orthorhombic CuAgAu4 (space group No. 65); r2SCAN meta-GGA; nearest neighbours (Cu–Au) 2.77 Å; nearest neighbours (Ag–Au) 2.78 Å
rock-salt barium oxide; r2SCAN meta-GGA; density 5.98 g/cm³; energy above competing phases -511 meV/atom; cohesive energy 5.20 eV/atom; vs measured: density = 6.09 g/cm³ (halite, calculated from molar volume), cohesive energy = 233.3 kcal/mol
orthorhombic Ag2GeSTe2 (space group No. 36), ε_[100] = +1.6%, uniaxial; B1WC; onset of strong absorption (10 per μm) 1.397 eV; reflectance at 589 nm 30.50 %; refractive index at 589 nm 3.028; extinction coefficient at 589 nm 1.096; refractive index at 193 nm 1.853; extinction coefficient at 193 nm 1.847
SrPdGa3 (space group I4mm); r2SCAN meta-GGA; permittivity at 633 nm (ε1) -18; permittivity at 633 nm (ε2) 14
tetragonal Y3IrAu2 (space group No. 123); r2SCAN meta-GGA; bulk modulus 106 GPa
monoclinic CsRuO3 (space group No. 14); HSE06 hybrid DFT (remark: not the ground state; doubtful); magnetic moment 0.20 μB per atom
rhombohedral CdMnSn2O6 (space group No. 146); r2SCAN meta-GGA; magnetic moment 0.00 μB per atom
orthorhombic YPdAl3 (space group No. 62); r2SCAN meta-GGA; states at the Fermi level 0.36 per eV per atom
rhombohedral GaRhF6 (space group No. 148), at T = 600 K; r2SCAN meta-GGA; frequency below which heat is carried in 100 nm grains (50%) 86 cm-1; frequency below which heat is carried in 100 nm grains (90%) 199 cm-1
triclinic CsPaH2Br8 (space group No. 2); r2SCAN+rVV10; energy above hull 8 meV/atom; cohesive energy 3.29 eV/atom; density 4.45 g/cm³; formation energy with spin-orbit coupling -1.279 eV/atom
orthorhombic V2RhPd5 (space group No. 55); r2SCAN meta-GGA; volume 14.4 Å³ per atom
BaGaUO5 (space group C2/c); r2SCAN+U shifted to the HSE06 gap; refractive index at 589 nm (at 27° from a) 1.91; refractive index at 589 nm (along b) 1.95; refractive index at 589 nm (at 51° from c) 1.95
cubic Zn8Se7S (space group No. 216); r2SCAN with HSE06 band edges; p type limit above valence band -0.45 eV; n type limit below conduction band -0.12 eV
orthorhombic YB (space group No. 62); r2SCAN meta-GGA; states at the Fermi level per eV per atom of its element (Y 4d) 0.31; states at the Fermi level per eV per atom of its element (B 2p) 0.11
rhombohedral KTmS2 (space group No. 166); r2SCAN meta-GGA; elastic constant (C11) 105 GPa; elastic constant (C12) 26.8 GPa; elastic constant (C13) 26.2 GPa; elastic constant (C33) 83.5 GPa; elastic constant (C44) 30.7 GPa; elastic constant (C14) 10.2 GPa
tetragonal CaRh2GaSn (space group No. 129); r2SCAN meta-GGA; mean Bader charge (Ca) 1.45 e; mean Bader charge (Rh) -1.00 e; mean Bader charge (Ga) 0.22 e; mean Bader charge (Sn) 0.34 e